Calculated properties

According to r2SCAN, monoclinic Al4Tc in Cm, monoclinic has an unscreened Drude ħω_p of 2.10 eV, a smallest principal value of unscreened ħω_p of 1.65 eV, an energy of the lowest plasmon mode of 18.84 eV, a fraction of incident sunlight absorbed by an opaque specimen of 50 %, a visible light transmission (VLT) through a 10 nm film of 19 % and a width of the photon-energy range with hyperbolic dispersion of 0.00 eV. According to r²SCAN+rVV10, monoclinic AgSTe2 in Cm, monoclinic has an unscreened Drude ħω_p of 3.13 eV, a smallest principal value of unscreened ħω_p of 1.36 eV, an energy of the lowest plasmon mode of 4.23 eV, a spectral width of the transmission window above the plasmon of 0.00 eV and a fraction of incident sunlight absorbed by an opaque specimen of 43 %. According to r2SCAN, BaMg9Al3 in C2/m has an unscreened Drude ħω_p of 4.43 eV, a smallest principal value of unscreened ħω_p of 3.57 eV, an energy of the lowest plasmon mode of 11.14 eV, a −ε_1/ε_2 at 633 nm of 1.1, a fraction of incident sunlight absorbed by an opaque specimen of 22 % and a visible light transmission (VLT) through a 10 nm film of 18 %. According to r²SCAN+U, MnTeO2 in R-3m has an unscreened Drude ħω_p of 4.23 eV, an energy of the lowest plasmon mode of 14.76 eV, a −ε_1/ε_2 at 633 nm of 1.3, a fraction of incident sunlight absorbed by an opaque specimen of 38 % and a ⟨ε_2^inter⟩ (800–2500 nm) of 30. According to r2SCAN, tetragonal AuPdPt4 in P4/mmm, tetragonal has an unscreened Drude ħω_p of 6.26 eV, a smallest principal value of unscreened ħω_p of 5.60 eV, a −ε_1/ε_2 at 633 nm of 0.98, a fraction of incident sunlight absorbed by an opaque specimen of 23 %, a visible light transmission (VLT) through a 10 nm film of 21 % and a width of the photon-energy range with hyperbolic dispersion of 0.00 eV. At the r2SCAN level, hexagonal RhRuV in P63/mmc, hexagonal shows an unscreened Drude ħω_p of 4.19 eV, a smallest principal value of unscreened ħω_p of 3.91 eV, an energy of the lowest plasmon mode of 10.30 eV, a fraction of incident sunlight absorbed by an opaque specimen of 33 %, a visible light transmission (VLT) through a 10 nm film of 6 % and a width of the photon-energy range with hyperbolic dispersion of 0.00 eV. According to r2SCAN, orthorhombic Ga9Ir2Y3 in Immm, orthorhombic has an unscreened Drude ħω_p of 2.96 eV, a smallest principal value of unscreened ħω_p of 2.75 eV, an energy of the lowest plasmon mode of 15.13 eV, a fraction of incident sunlight absorbed by an opaque specimen of 44 %, a visible light transmission (VLT) through a 10 nm film of 18 % and a width of the photon-energy range with hyperbolic dispersion of 0.00 eV. At the r2SCAN level, NiIrZn in I4mm shows an unscreened Drude ħω_p of 4.62 eV, a smallest principal value of unscreened ħω_p of 2.29 eV, an energy of the lowest plasmon mode of 16.20 eV, a −ε_1/ε_2 at 633 nm of 0.25, a fraction of incident sunlight absorbed by an opaque specimen of 32 % and a visible light transmission (VLT) through a 10 nm film of 14 %. According to r2SCAN, CuAu3 in I4/mmm has an unscreened Drude ħω_p of 8.00 eV, a smallest principal value of unscreened ħω_p of 7.68 eV, a −ε_1/ε_2 at 633 nm of 1.4, a fraction of incident sunlight absorbed by an opaque specimen of 23 %, a visible light transmission (VLT) through a 10 nm film of 46 % and a width of the photon-energy range with hyperbolic dispersion of 0.00 eV. According to r2SCAN, monoclinic Bi2GaIn8 in C2/m, monoclinic has an unscreened Drude ħω_p of 5.23 eV, a smallest principal value of unscreened ħω_p of 4.60 eV, an energy of the lowest plasmon mode of 11.26 eV, a −ε_1/ε_2 at 633 nm of 1.1, a fraction of incident sunlight absorbed by an opaque specimen of 19 % and a visible light transmission (VLT) through a 10 nm film of 14 %. At the r2SCAN level, tetragonal CrPt4Rh4 in I4/mmm, tetragonal shows an unscreened Drude ħω_p of 6.19 eV, a smallest principal value of unscreened ħω_p of 6.02 eV, a −ε_1/ε_2 at 633 nm of 0.66, a fraction of incident sunlight absorbed by an opaque specimen of 23 %, a visible light transmission (VLT) through a 10 nm film of 13 % and a width of the photon-energy range with hyperbolic dispersion of 0.00 eV. According to r2SCAN, orthorhombic NiPdSi2 in Pmc21, orthorhombic has an unscreened Drude ħω_p of 5.13 eV, a smallest principal value of unscreened ħω_p of 4.27 eV, an energy of the lowest plasmon mode of 20.20 eV, a fraction of incident sunlight absorbed by an opaque specimen of 45 %, a visible light transmission (VLT) through a 10 nm film of 24 % and a width of the photon-energy range with hyperbolic dispersion of 0.00 eV. According to r2SCAN, cubic BaO3Sc in Pm-3m, cubic has an unscreened Drude ħω_p of 2.52 eV, an energy of the lowest plasmon mode of 1.40 eV, a spectral width of the transmission window above the plasmon of 0.09 eV, a fraction of incident sunlight absorbed by an opaque specimen of 69 %, a visible light transmission (VLT) through a 10 nm film of 92 % and a ⟨ε_2^inter⟩ (800–2500 nm) of 3.1. According to r2SCAN, Cr3Si-type Nb3Os has an unscreened Drude ħω_p of 4.77 eV, an energy of the lowest plasmon mode of 10.69 eV, a fraction of incident sunlight absorbed by an opaque specimen of 34 %, a visible light transmission (VLT) through a 10 nm film of 11 % and a ⟨ε_2^inter⟩ (800–2500 nm) of 56. At the r²SCAN+rVV10 level, tetragonal Bi3La4O2Sr2 in I4/mmm, tetragonal shows an unscreened Drude ħω_p of 2.41 eV, a smallest principal value of unscreened ħω_p of 0.34 eV, an energy of the lowest plasmon mode of 11.26 eV, a fraction of incident sunlight absorbed by an opaque specimen of 64 %, a visible light transmission (VLT) through a 10 nm film of 49 % and a width of the photon-energy range with hyperbolic dispersion of 0.04 eV. At the r2SCAN level, orthorhombic AlMgZn in Pnma, orthorhombic shows an unscreened Drude ħω_p of 5.95 eV, a smallest principal value of unscreened ħω_p of 4.48 eV, an energy of the lowest plasmon mode of 13.27 eV, a −ε_1/ε_2 at 633 nm of 0.34, a fraction of incident sunlight absorbed by an opaque specimen of 25 % and a visible light transmission (VLT) through a 10 nm film of 9 %. According to r2SCAN, ScAu4ZnAl2 in R-3m has an unscreened Drude ħω_p of 5.94 eV, an energy of the lowest plasmon mode of 12.47 eV, a −ε_1/ε_2 at 633 nm of 0.63, a fraction of incident sunlight absorbed by an opaque specimen of 29 %, a visible light transmission (VLT) through a 10 nm film of 27 % and a width of the photon-energy range with hyperbolic dispersion of 0.00 eV. At the r2SCAN level, Y3Ru2Ge4 in C2/m shows an unscreened Drude ħω_p of 2.86 eV, a smallest principal value of unscreened ħω_p of 2.01 eV, an energy of the lowest plasmon mode of 16.49 eV, a fraction of incident sunlight absorbed by an opaque specimen of 48 %, a visible light transmission (VLT) through a 10 nm film of 29 % and a width of the photon-energy range with hyperbolic dispersion of 0.00 eV. According to r2SCAN, rhombohedral PdRh2Sc4 in R-3m, rhombohedral has an unscreened Drude ħω_p of 4.08 eV, an energy of the lowest plasmon mode of 10.79 eV, a −ε_1/ε_2 at 633 nm of 0.14, a fraction of incident sunlight absorbed by an opaque specimen of 45 %, a visible light transmission (VLT) through a 10 nm film of 31 % and a width of the photon-energy range with hyperbolic dispersion of 0.00 eV. At the r2SCAN level, trigonal AlCu2 in P-3m1, trigonal shows an unscreened Drude ħω_p of 8.13 eV, a smallest principal value of unscreened ħω_p of 7.52 eV, an energy of the lowest plasmon mode of 15.98 eV, a −ε_1/ε_2 at 633 nm of 0.01, a fraction of incident sunlight absorbed by an opaque specimen of 29 % and a visible light transmission (VLT) through a 10 nm film of 29 %. At the r2SCAN level, HoAl3 in R-3m shows an unscreened Drude ħω_p of 4.30 eV, an energy of the lowest plasmon mode of 15.13 eV, a fraction of incident sunlight absorbed by an opaque specimen of 38 %, a visible light transmission (VLT) through a 10 nm film of 14 %, a width of the photon-energy range with hyperbolic dispersion of 0.00 eV and a ⟨ε_2^inter⟩ (800–2500 nm) of 36. According to r2SCAN, monoclinic Rh4Sn3Te in Pm, monoclinic has an unscreened Drude ħω_p of 3.28 eV, a smallest principal value of unscreened ħω_p of 2.20 eV, an energy of the lowest plasmon mode of 17.78 eV, a fraction of incident sunlight absorbed by an opaque specimen of 48 %, a visible light transmission (VLT) through a 10 nm film of 25 % and a width of the photon-energy range with hyperbolic dispersion of 0.00 eV. According to r2SCAN, tetragonal CSi2SrW2 in P4/mmm, tetragonal has an unscreened Drude ħω_p of 3.68 eV, a smallest principal value of unscreened ħω_p of 2.33 eV, an energy of the lowest plasmon mode of 17.49 eV, a fraction of incident sunlight absorbed by an opaque specimen of 49 %, a visible light transmission (VLT) through a 10 nm film of 22 % and a width of the photon-energy range with hyperbolic dispersion of 0.00 eV. At the r2SCAN level, cubic BaPdZn in P213, cubic shows an unscreened Drude ħω_p of 2.46 eV, an energy of the lowest plasmon mode of 8.23 eV, a −ε_1/ε_2 at 633 nm of 0.33, a fraction of incident sunlight absorbed by an opaque specimen of 45 %, a visible light transmission (VLT) through a 10 nm film of 37 % and a ⟨ε_2^inter⟩ (800–2500 nm) of 28. According to r2SCAN, orthorhombic Au2Ba3Zn2 in Immm, orthorhombic has an unscreened Drude ħω_p of 3.23 eV, a smallest principal value of unscreened ħω_p of 2.72 eV, an energy of the lowest plasmon mode of 7.29 eV, a −ε_1/ε_2 at 633 nm of 0.78, a fraction of incident sunlight absorbed by an opaque specimen of 37 % and a visible light transmission (VLT) through a 10 nm film of 39 %. According to r2SCAN, orthorhombic Ge5Sr3 in Cmcm, orthorhombic has an unscreened Drude ħω_p of 2.61 eV, a smallest principal value of unscreened ħω_p of 2.28 eV, an energy of the lowest plasmon mode of 13.00 eV, a fraction of incident sunlight absorbed by an opaque specimen of 54 %, a visible light transmission (VLT) through a 10 nm film of 29 % and a width of the photon-energy range with hyperbolic dispersion of 0.00 eV. According to r2SCAN, hexagonal Co6ScSi6 in P6/mmm, hexagonal has an unscreened Drude ħω_p of 3.65 eV, a smallest principal value of unscreened ħω_p of 2.00 eV, an energy of the lowest plasmon mode of 20.63 eV, a −ε_1/ε_2 at 633 nm of 0.04, a fraction of incident sunlight absorbed by an opaque specimen of 47 % and a visible light transmission (VLT) through a 10 nm film of 43 %. According to r2SCAN, triclinic Nb2V5W4 in P-1, triclinic has an unscreened Drude ħω_p of 5.56 eV, a smallest principal value of unscreened ħω_p of 5.11 eV, an energy of the lowest plasmon mode of 10.85 eV, a −ε_1/ε_2 at 633 nm of 0.05, a fraction of incident sunlight absorbed by an opaque specimen of 35 % and a visible light transmission (VLT) through a 10 nm film of 18 %. At the r2SCAN level, cubic CoHfMgNi in F-43m, cubic shows an unscreened Drude ħω_p of 4.21 eV, an energy of the lowest plasmon mode of 14.59 eV, a −ε_1/ε_2 at 633 nm of 0.04, a fraction of incident sunlight absorbed by an opaque specimen of 45 %, a visible light transmission (VLT) through a 10 nm film of 28 % and a ⟨ε_2^inter⟩ (800–2500 nm) of 25. According to r2SCAN, tetragonal Rh12SnTi3 in P4/mmm, tetragonal has an unscreened Drude ħω_p of 4.59 eV, a smallest principal value of unscreened ħω_p of 3.71 eV, an energy of the lowest plasmon mode of 10.01 eV, a −ε_1/ε_2 at 633 nm of 0.14, a fraction of incident sunlight absorbed by an opaque specimen of 32 % and a visible light transmission (VLT) through a 10 nm film of 11 %. According to r2SCAN, hexagonal Al3CuGe2Hf3 in P-62m, hexagonal has an unscreened Drude ħω_p of 1.70 eV, an energy of the lowest plasmon mode of 17.92 eV, a fraction of incident sunlight absorbed by an opaque specimen of 44 %, a visible light transmission (VLT) through a 10 nm film of 18 %, a width of the photon-energy range with hyperbolic dispersion of 0.00 eV and a ⟨ε_2^inter⟩ (800–2500 nm) of 40. According to r2SCAN, tetragonal La4SbSi2 in I-42d, tetragonal has an unscreened Drude ħω_p of 1.74 eV, a smallest principal value of unscreened ħω_p of 1.38 eV, an energy of the lowest plasmon mode of 12.97 eV, a fraction of incident sunlight absorbed by an opaque specimen of 55 %, a visible light transmission (VLT) through a 10 nm film of 33 % and a width of the photon-energy range with hyperbolic dispersion of 0.00 eV.